compound & symmetry & method & result \\
\hline
tetragonal ordered Ta$_{0.5}$Nb$_{0.5}$N & #141 & DFT (PBEsol) & cell volume 167.9 Å³; number of atoms in the cell 16 \\
hexagonal Mg$_{2}$Cu$_{3}$Ga intermetallic & #194 & DFT (r2SCAN) & cell volume 174.0 Å³; number of formula units Z 2; volume per atom 14.50 Å³ \\
Sc2InP & C2/m & DFT (r2SCAN) & cell volume 175.6 Å³; number of atoms in the cell 8 \\
orthorhombic lithium gallium tin selenide LiGaSnSe$_{4}$ & #39 & DFT (PBEsol) & cell volume 717.9 Å³; number of formula units Z 4 \\
trigonal gallium aluminum nitride GaAl$_{5}$N$_{6}$ & #156 & PET-OMat-S+D3(BJ) (machine-learned potential) & cell volume (12 atoms) 127.0 Å³ \\
Ba2MgUSe5 & Cmc21 & r2SCAN+rVV10 & cell volume 1066 Å³; number of atoms in the cell 36 \\
cubic RuCoAl$_{2}$ intermetallic & #225 & DFT (PBEsol) & cell volume (16 atoms) 196.4 Å³; volume per atom 12.28 Å³ \\
rhombohedral RbBO$_{2}$ & #167 & DFT (r2SCAN) & cell volume (hexagonal axes, Z = 18) 1161 Å³ \\